BiSbNb2O8 (I-4) by r2SCAN meta-GGA => unit cell volume 313.0 Å³, number of atoms in the cell 24